Computed values

| Formula | Space group | Theory | Result |
|---|---|---|---|
| monoclinic Ca2YMgSe4 | P2/m, monoclinic | r²SCAN | mean Bader basin volume (Ca) 13.8 Å³; mean Bader basin volume (Y) 15.8 Å³; mean Bader basin volume (Mg) 6.4 Å³; mean Bader basin volume (Se) 35.7 Å³ |
| monoclinic MgRh2 | Cm, monoclinic | r²SCAN | mean Bader basin volume (Mg) 5.3 Å³; mean Bader basin volume (Rh) 19.1 Å³ |
| orthorhombic ScZrPt2 | Cmcm, orthorhombic | r²SCAN | mean Bader basin volume (Sc) 9.8 Å³; mean Bader basin volume (Zr) 13.7 Å³; mean Bader basin volume (Pt) 25.1 Å³ |
| monoclinic NaCa3Mg3FeSi8O24 | P2, monoclinic | r2SCAN+U | mean Bader basin volume (Na) 8.0 Å³; mean Bader basin volume (Ca) 11.6 Å³; mean Bader basin volume (Mg) 4.5 Å³; mean Bader basin volume (Fe) 7.6 Å³; mean Bader basin volume (Si) 2.8 Å³; mean Bader basin volume (O) 14.6 Å³ |
| triclinic Mg2Pd6BAs | P-1, triclinic | r²SCAN | mean Bader basin volume (Mg) 6.2 Å³; mean Bader basin volume (Pd) 20.0 Å³; mean Bader basin volume (B) 6.0 Å³; mean Bader basin volume (As) 17.9 Å³ |
| La2Zn3Sn | Fmmm | r²SCAN | mean Bader basin volume (La) 24.4 Å³; mean Bader basin volume (Zn) 22.2 Å³; mean Bader basin volume (Sn) 32.7 Å³ |
| tetragonal Ba2PdPt3In4 | P-4m2, tetragonal | r²SCAN | mean Bader basin volume (Ba) 26.2 Å³; mean Bader basin volume (Pd) 23.2 Å³; mean Bader basin volume (Pt) 29.0 Å³; mean Bader basin volume (In) 20.8 Å³ |
| monoclinic AgCu3F7 | C2/m, monoclinic | r2SCAN+U | mean Bader basin volume (Ag) 19.0 Å³; mean Bader basin volume (Cu) 9.6 Å³; mean Bader basin volume (F) 12.5 Å³ |
| tetragonal RuIr6Cu | P4/mmm, tetragonal | r²SCAN | mean Bader basin volume (Ru) 12.2 Å³; mean Bader basin volume (Ir) 14.9 Å³; mean Bader basin volume (Cu) 9.6 Å³ |
| hexagonal KCo(HCO2)3 | P6322, hexagonal | r2SCAN+U | mean Bader basin volume (K) 22.4 Å³; mean Bader basin volume (Co) 9.5 Å³; mean Bader basin volume (H) 5.9 Å³; mean Bader basin volume (C) 6.3 Å³; mean Bader basin volume (O) 16.5 Å³ |
| orthorhombic La3Mg5 | Cmmm, orthorhombic | r²SCAN | mean Bader basin volume (La) 33.0 Å³; mean Bader basin volume (Mg) 27.7 Å³ |
| tetragonal RhZnAl4 | I41/amd, tetragonal | r²SCAN | mean Bader basin volume (Rh) 36.2 Å³; mean Bader basin volume (Zn) 27.1 Å³; mean Bader basin volume (Al) 9.6 Å³ |
| orthorhombic NaAs | P212121, orthorhombic | r²SCAN | mean Bader basin volume (Na) 10.4 Å³; mean Bader basin volume (As) 37.8 Å³ |
| RbMgScF6 | Imma | r²SCAN | mean Bader basin volume (Rb) 30.1 Å³; mean Bader basin volume (Mg) 4.4 Å³; mean Bader basin volume (Sc) 8.0 Å³; mean Bader basin volume (F) 16.2 Å³ |
| monoclinic MnFe7(PO4)8 | Pm, monoclinic | r2SCAN+U | mean Bader basin volume (Mn) 8.4 Å³; mean Bader basin volume (Fe) 7.9 Å³; mean Bader basin volume (P) 2.7 Å³; mean Bader basin volume (O) 14.5 Å³ |
| cubic Gd4RuCd | F-43m, cubic | r²SCAN | mean Bader basin volume (Gd) 24.0 Å³; mean Bader basin volume (Ru) 32.0 Å³; mean Bader basin volume (Cd) 32.4 Å³ |
| monoclinic Ba2NdAlO5 | P21, monoclinic | r²SCAN | mean Bader basin volume (Ba) 24.3 Å³; mean Bader basin volume (Nd) 16.6 Å³; mean Bader basin volume (Al) 3.6 Å³; mean Bader basin volume (O) 16.4 Å³ |
| monoclinic BaLa3Cr3TiO12 | P2/c, monoclinic | r2SCAN+U | mean Bader basin volume (Ba) 19.9 Å³; mean Bader basin volume (La) 17.4 Å³; mean Bader basin volume (Cr) 7.3 Å³; mean Bader basin volume (Ti) 6.7 Å³; mean Bader basin volume (O) 11.6 Å³ |
| monoclinic Sc2Pd4Zn3 | C2/m, monoclinic | r²SCAN | mean Bader basin volume (Sc) 10.1 Å³; mean Bader basin volume (Pd) 19.4 Å³; mean Bader basin volume (Zn) 13.9 Å³ |
| orthorhombic EuIrGa2 | Cmcm, orthorhombic | r²SCAN | mean Bader basin volume (Eu) 19.8 Å³; mean Bader basin volume (Ir) 24.5 Å³; mean Bader basin volume (Ga) 18.0 Å³ |
| monoclinic C7H12N2O6 | P21, monoclinic | r2SCAN+rVV10 | mean Bader basin volume (C) 7.4 Å³; mean Bader basin volume (H) 3.6 Å³; mean Bader basin volume (O) 17.5 Å³; mean Bader basin volume (N) 15.3 Å³ |
| C10H6AgNO2 | C2/c | r2SCAN+rVV10 | mean Bader basin volume (Ag) 19.5 Å³; mean Bader basin volume (C) 9.7 Å³; mean Bader basin volume (O) 14.7 Å³; mean Bader basin volume (N) 13.1 Å³; mean Bader basin volume (H) 6.2 Å³ |
| orthorhombic Mg3Ag2Zn3 | Pmmm, orthorhombic | r²SCAN | mean Bader basin volume (Mg) 6.1 Å³; mean Bader basin volume (Ag) 26.8 Å³; mean Bader basin volume (Zn) 20.9 Å³ |
| monoclinic Co5Rh | C2/m, monoclinic | r²SCAN | mean Bader basin volume (Co) 10.9 Å³; mean Bader basin volume (Rh) 15.3 Å³ |
| monoclinic LiMnInI4 | P21/m, monoclinic | r2SCAN+U+rVV10 | mean Bader basin volume (Li) 4.3 Å³; mean Bader basin volume (Mn) 16.1 Å³; mean Bader basin volume (In) 32.4 Å³; mean Bader basin volume (I) 50.5 Å³ |
| hexagonal Ho6FeBi2 | P-62m, hexagonal | r2SCAN+rVV10 | mean Bader basin volume (Ho) 21.5 Å³; mean Bader basin volume (Fe) 32.5 Å³; mean Bader basin volume (Bi) 40.8 Å³ |
| Ta2Ru5ZnB2 | P4/mbm | r²SCAN | mean Bader basin volume (Ta) 12.8 Å³; mean Bader basin volume (Ru) 15.3 Å³; mean Bader basin volume (Zn) 10.8 Å³; mean Bader basin volume (B) 7.0 Å³ |
| monoclinic C18H12N2NiS2 | P21/c, monoclinic | r2SCAN+rVV10 | mean Bader basin volume (N) 11.5 Å³; mean Bader basin volume (H) 6.5 Å³; mean Bader basin volume (Ni) 10.2 Å³; mean Bader basin volume (C) 9.9 Å³; mean Bader basin volume (S) 23.6 Å³ |
| SrBr2·6H2O | P321 | r2SCAN+rVV10 | mean Bader basin volume (Sr) 16.4 Å³; mean Bader basin volume (O) 18.1 Å³; mean Bader basin volume (H) 2.3 Å³; mean Bader basin volume (Br) 39.1 Å³ |
| orthorhombic Sr2Pt | Pnnm, orthorhombic | r²SCAN | mean Bader basin volume (Sr) 28.1 Å³; mean Bader basin volume (Pt) 57.0 Å³ |
| LuPdAs | P-62m | r²SCAN | mean Bader basin volume (Lu) 14.2 Å³; mean Bader basin volume (Pd) 19.6 Å³; mean Bader basin volume (As) 21.3 Å³ |
| tetragonal Ag2AuPSe4 | I-4, tetragonal | r2SCAN+rVV10 | mean Bader basin volume (Ag) 23.1 Å³; mean Bader basin volume (Au) 26.4 Å³; mean Bader basin volume (P) 15.8 Å³; mean Bader basin volume (Se) 26.8 Å³ |